Computed values

Task: estimate the PBE+D3 result for CsCl-type HfRu.
Answer: unit-cell volume 33.34 Å³, number of atoms in the cell 2 and volume per atom 16.67 Å³